We ran r²SCAN+rVV10 on AlPS4 (space group I-4) and found that its highest zone-centre vibrational wavenumber excluding the longitudinal-optical (LO) shift is 550 cm⁻¹, its frequency of the most intense Raman mode in the 120–400 cm⁻¹ range is 291 cm⁻¹, its absolute Raman efficiency of the dominant line in the 120–400 cm⁻¹ window is 684.9 10⁻⁹ per cm and steradian, its combined scattering efficiency of all Raman peaks from 120 to 400 cm⁻¹ (longitudinal optical phonons omitted) is 1378.6 10⁻⁹ per cm and steradian and its area of the dominant Raman band in the 120–400 cm⁻¹ window normalised to the whole-spectrum area is 31 %.
When Pb₆Y₂Li (space group Fm-3m) is calculated with r2SCAN, the highest zone-centre vibrational wavenumber excluding the longitudinal-optical (LO) shift is 352 cm⁻¹, the frequency of the lowest-lying optical mode is 32 cm⁻¹ and the in-phase vibration frequency of Y and its periodic replicas is 75 cm⁻¹.
When Al₂BaO₄ (space group P6₃22) is calculated with r2SCAN, the highest zone-centre vibrational wavenumber excluding the longitudinal-optical (LO) shift is 970 cm⁻¹, the position of the strongest IR band is 842 cm⁻¹, the ratio of strongest-line to total infrared intensity (I_max/I_tot) is 32 %, the I_IR of the most intense line is 1364 km/mol per formula unit and the total IR intensity per unit volume is 40.59 km/mol per Å³.
We ran r²SCAN+rVV10 on β-SeO₂ and found that its highest zone-centre vibrational wavenumber excluding the longitudinal-optical (LO) shift is 927 cm⁻¹, its frequency of the most intense Raman mode in the 700–1400 cm⁻¹ range is 885 cm⁻¹, its absolute Raman efficiency of the dominant line in the 700–1400 cm⁻¹ window is 529.0 10⁻⁹ per cm and steradian, its combined scattering efficiency of all Raman peaks from 700 to 1400 cm⁻¹ (longitudinal optical phonons omitted) is 701.5 10⁻⁹ per cm and steradian and its area of the dominant Raman band in the 700–1400 cm⁻¹ window normalised to the whole-spectrum area is 20 %.
When LiPF₆ (space group R-3) is calculated with r2SCAN, the highest zone-centre vibrational wavenumber excluding the longitudinal-optical (LO) shift is 810 cm⁻¹, the frequency ω of the phonon with the highest Raman intensity is 747 cm⁻¹, the Raman scattering efficiency of the strongest peak above 50 cm⁻¹ is 27.0 10⁻⁹ per cm and steradian, the total Raman scattering efficiency above 50 cm⁻¹ (excluding LO modes) is 42.1 10⁻⁹ per cm and steradian and the integrated intensity of the strongest Raman peak relative to the total above 50 cm⁻¹ (LO modes excluded) is 64 %.
We ran r2SCAN on CsLaC₂N₄ (space group R-3m) and found that its highest zone-centre vibrational wavenumber excluding the longitudinal-optical (LO) shift is 2190 cm⁻¹.
We ran r²SCAN+rVV10 on ScBr3 (space group P63/mcm) and found that its highest zone-centre vibrational wavenumber excluding the longitudinal-optical (LO) shift is 359 cm⁻¹, its frequency of the most intense Raman mode in the 120–400 cm⁻¹ range is 191 cm⁻¹, its absolute Raman efficiency of the dominant line in the 120–400 cm⁻¹ window is 382.0 10⁻⁹ per cm and steradian, its combined scattering efficiency of all Raman peaks from 120 to 400 cm⁻¹ (longitudinal optical phonons omitted) is 537.7 10⁻⁹ per cm and steradian and its area of the dominant Raman band in the 120–400 cm⁻¹ window normalised to the whole-spectrum area is 54 %.
When Rh₂LuGe₂ (space group I4/mmm) is calculated with r2SCAN, the highest zone-centre vibrational wavenumber excluding the longitudinal-optical (LO) shift is 294 cm⁻¹, the frequency of the lowest-lying optical mode is 86 cm⁻¹ and the in-phase vibration frequency of Lu and its periodic replicas is 73 cm⁻¹.
When cubic V₃Si is calculated with r2SCAN, the highest zone-centre vibrational wavenumber excluding the longitudinal-optical (LO) shift is 348 cm⁻¹, the frequency of the lowest-lying optical mode is 138 cm⁻¹ and the root-mean-square vibrational frequency is 231 cm⁻¹.
When PbFCl-type CaBrF (space group P4/nmm) is calculated with r2SCAN, the highest zone-centre vibrational wavenumber excluding the longitudinal-optical (LO) shift is 358 cm⁻¹, the frequency of the most intense Raman mode in the 120–400 cm⁻¹ range is 251 cm⁻¹, the absolute Raman efficiency of the dominant line in the 120–400 cm⁻¹ window is 18.8 10⁻⁹ per cm and steradian, the combined scattering efficiency of all Raman peaks from 120 to 400 cm⁻¹ (longitudinal optical phonons omitted) is 30.5 10⁻⁹ per cm and steradian and the area of the dominant Raman band in the 120–400 cm⁻¹ window normalised to the whole-spectrum area is 18 %.
When K2ZnO2 (space group Ibam) is calculated with r2SCAN, the highest zone-centre vibrational wavenumber excluding the longitudinal-optical (LO) shift is 496 cm⁻¹, the Raman scattering efficiency of the strongest peak above 50 cm⁻¹ is 21.7 10⁻⁹ per cm and steradian, the total Raman scattering efficiency above 50 cm⁻¹ (excluding LO modes) is 102.1 10⁻⁹ per cm and steradian and the area of the most intense Raman band as a percentage of the total spectral area is 21 %.
When InKCl₃F (space group P-6c2) is calculated with r2SCAN, the highest zone-centre vibrational wavenumber excluding the longitudinal-optical (LO) shift is 469 cm⁻¹, the frequency of the most intense Raman mode in the 120–400 cm⁻¹ range is 296 cm⁻¹, the absolute Raman efficiency of the dominant line in the 120–400 cm⁻¹ window is 121.1 10⁻⁹ per cm and steradian, the combined scattering efficiency of all Raman peaks from 120 to 400 cm⁻¹ (longitudinal optical phonons omitted) is 172.8 10⁻⁹ per cm and steradian and the area of the dominant Raman band in the 120–400 cm⁻¹ window normalised to the whole-spectrum area is 43 %.